First-principles data

At the DFT (PBEsol) level, zinc blende beryllium monoxide (remark: doubtful: two programs disagree under PBEsol) shows an average linear thermal expansion coefficient at 300 K of 4.329 ppm/K and a Grüneisen parameter at 300 K of 0.913. Measurements on BeO (P63mc) find a Grüneisen parameter of 1.27. Measurements on BeO (wurtzite, P63mc) find a linear thermal expansion coefficient of 7.5 10⁻⁶/K (ceramic).
At the DFT (PBEsol) level, Ge2SeTe (Pm) (remark: doubtful: differences from other cells or methods may come from unequal k-meshes, smearings or other settings) shows an average linear thermal expansion coefficient at 300 K of 14.03 ppm/K and a Grüneisen parameter at 300 K of 1.095.